First-principles data

At the r²SCAN, for one domain at 0 K level, orthorhombic SrNa₂GeO₄ (Cmc2₁) shows an unsigned longitudinal piezoelectric modulus d in the c direction of 7.0 pC/N.
According to r²SCAN, hexagonal Ag-Rh compound Ag₃Rh (P6̄m2) has a volume of 16.3 Å^3/atom.
At the r²SCAN level, tetragonal hafnium zirconium tungsten nitride (HfZrW₂N₄) (I4̄m2) shows a volume of 10.9 Å^3/atom.
At the GFN1-xTB (tight binding) level, SnSi5 (I-4m2) (+1.5% biaxial strain in the (001) plane) shows a volume of 23.7 Å^3/atom.
At the r²SCAN level, orthorhombic Re-Os compound ReOs₆ (Pnma) shows a calculated density of 22.34 g/cm³, an energy relative to competing phases of 2 meV atom⁻¹, a cohesive energy of the solid of 8.09 eV per atom and a total density of states (TDOS) at E_F of 0.54 per eV per atom.
According to GGA-PBEsol, AlSb (F-43m) has an effective mass of electrons of 0.31 m₀. When it is measured, the electron mass is 0.3 m_e (optical).
At the r²SCAN level, cubic thallium tungsten oxide (Tl₄WO₅) (F4̄3m) shows a net magnetization of 0.00 μB/atom.
According to r²SCAN+rVV10, LiTlPo (R-3m) has a bulk modulus B_0 of 20 GPa.
According to r²SCAN, orthorhombic Co₃SeS₅ (Pmn2₁) has an E_f of -0.42 eV per atom.
According to HSE, monoclinic Mn₂O₄H (P2₁) has a Heyd–Scuseria–Ernzerhof (HSE06) energy gap E_g of 0.00 eV.
At the GGA-PBEsol level, ruarsite (RuAsS) (P21/c) shows a mean distance d_avg of the 7 nearest atoms from the Ru site of 2.447 Å.
According to r²SCAN+rVV10, monoclinic Th₃O₂Te₃Cl₂ (P2₁/m) has a calculated density of 7.96 g/cm³, an energy relative to competing phases of 57 meV atom⁻¹ and a cohesive energy of the solid of 6.05 eV per atom.
According to GGA-PBEsol, BaCO3 (R3m) (+4.5% uniaxial strain along [0001]) has a bulk modulus B_0 of 49 GPa. When unstrained BaCO3 (witherite, Pnma) is measured, the bulk modulus is 50 GPa (diamond-anvil direct volume measurement).
At the r²SCAN level, tetragonal plutonium nickel germanide (PuNi₂Ge₂) (I4/mmm) shows a volume of 16.3 Å^3/atom.
At the r²SCAN level, tetragonal Sc-Ni-Al compound ScNiAl₅ (P4/mmm) shows a calculated density of 3.52 g/cm³, an energy relative to competing phases of 11 meV atom⁻¹, a cohesive energy of the solid of 4.31 eV per atom and a total density of states (TDOS) at E_F of 0.29 per eV per atom.
At the r²SCAN level, cubic strontium ruthenium arsenide (SrRu₄As₁₂) (Im3̄) shows a calculated density of 7.38 g/cm³, an energy relative to competing phases of 11 meV atom⁻¹, a cohesive energy of the solid of 4.09 eV per atom and a total density of states (TDOS) at E_F of 0.27 per eV per atom.